Q: What does hybrid DFT (HSE06) give for Rb4HClBr2 (No. 10)?
A: The lowest optical phonon at the zone centre (negative if imaginary) is 35.42 cm⁻¹.

Task: estimate the MACE-MPA-0 (machine-learned potential) result for the (0 1 0) surface plane of NiTiGe (No. 62) (5.6 Å film).
Answer: surface energy 2.03 J/m²

Q: What does DFT (r2SCAN) give for RuCdF6 (No. 148)?
A: The site moments (Ru) is 1.18 μB and the site moments (F) is 0.06 μB.

Task: estimate the DFT (r2SCAN) result for PtIrSr6Ba2 (No. 225).
Answer: formation energy -0.27 eV per atom

Task: estimate the r2SCAN, with independent particles result for Zn3Pt3TiHf2 (No. 63).
Answer: film's extinction coefficient k at 193 nm 2.28, film's refractive index n at 193 nm 1.84 and thickness for an optical density of 3 at 193 nm 47 nm

Task: estimate the DFT (r2SCAN) result for Os4Ho5Ge10 (No. 127).
Answer: electrons per atom (filled shells, Ho 5d) 2.1, band centre from the Fermi level (filled shells, Ho 5d) -2.86 eV, electrons per atom (filled shells, Os 5d) 7.2, band centre from the Fermi level (filled shells, Os 5d) -2.62 eV, electrons per atom (filled shells, Ge 4s) 1.4 and band centre from the Fermi level (filled shells, Ge 4s) -8.93 eV

Task: estimate the DFT (r2SCAN) result for PdKRb2F6 (No. 87).
Answer: formation energy -2.47 eV per atom

Task: estimate the r2SCAN+U result for Nb2Ce5O12 (No. 12).
Answer: electrons per atom (filled shells, O 2p) 4.8 and band centre from the valence band top (filled shells, O 2p) -4.64 eV

Q: What does DFT (r2SCAN) give for calcite (calcium carbonate)?
A: The electron Frohlich coupling is 6.37, the hole Frohlich coupling is 8.86 and the mean longitudinal polar phonon is 50 meV.

Q: What does DFT (r2SCAN) give for alpha-sodium aluminate (No. 166)?
A: The rms displacement along one axis at 0 K (Na) is 0.056 Å, the rms displacement along one axis at 0 K (Al) is 0.042 Å and the rms displacement along one axis at 0 K (O) is 0.049 Å.

Q: What does DFT (r2SCAN) give for Ga7PtBa2 (No. 115)?
A: The interband ε2 (3 eV) is 13 and the interband ε2 (5 eV) is 7.0.

Q: What does DFT (r2SCAN) give for the (11-1) surface of In3GaN4 (Cm) (ending in InGaN2 over In2N2, from the bulk band edges)?
A: The surface ionization energy is 5.74 eV.

Task: estimate the r2SCAN+rVV10 result for Pd3In2Bi2 (R-3m).
Answer: states at Fermi level with spin-orbit coupling 0.38 per eV per atom

Q: What does r2SCAN+rVV10 give for C12H8Cu3N14O6 (No. 2)?
A: The mean Bader basin volume (Cu) is 9.9 Å³, the mean Bader basin volume (C) is 9.7 Å³, the mean Bader basin volume (O) is 15.1 Å³, the mean Bader basin volume (N) is 13.0 Å³ and the mean Bader basin volume (H) is 6.0 Å³.

Q: What does r2SCAN+rVV10 shifted to the HSE06 gap give for C18H24N6O6S2 (No. 2)?
A: The refractive index at long wavelengths is 1.74, the electronic permittivity is 3.01, the refractive index at 589 nm is 1.78, the birefringence at long wavelengths is 0.220, the birefringence at 589 nm is 0.273 and the Abbe number is 19.

Task: estimate the hybrid DFT (HSE06) result for CdPb4S3Se2 (No. 160).
Answer: theoretical band gap 1.00 eV

Task: estimate the DFT (r2SCAN) result for Rh3MnH4 (No. 221).
Answer: absorption of a small sphere in water (400 to 700 nm) 13 μm²/μm³ and absorption of a small sphere in water (700 to 1350 nm) 4.6 μm²/μm³

Task: estimate the DFT (r2SCAN) result for WTbBa2O6 (No. 225) (remark: 4f moments left out; the magnetic order is undecided).
Answer: magnetic moment 0.00 μB per atom

Task: estimate the DFT (r2SCAN) result for GaRuLa2Sb (No. 123).
Answer: density of states within about 0.2 eV of the Fermi level 0.376 states/eV per atom

Q: What does r2SCAN+rVV10 give for I-42m Cu2WS4(001) on P-43m Cu3NbSe4(100)?
A: The shortest distance across is 2.30 Å.

Q: What does WC give for SnAl2S (No. 122)?
A: The volume is 25.0 Å³ per atom.

Task: estimate the r2SCAN+rVV10 and r2SCAN result for Al2CaBa2As4 (No. 12).
Answer: electron Frohlich coupling 0.783, electron polaron binding 19 meV, electron polaron mass 0.36 m_e, hole Frohlich coupling 1.18, hole polaron binding 29 meV and hole polaron mass 0.96 m_e

Task: estimate the DFT (r2SCAN) result for AlCa2 (No. 139).
Answer: nearest neighbours (Ca–Al) 3.22 Å

Q: What does r2SCAN+rVV10 with HSE06 band edges give for an YOBr/BiOBr heterobilayer?
A: The electron barrier from the lower sheet into the upper is 2.71 eV.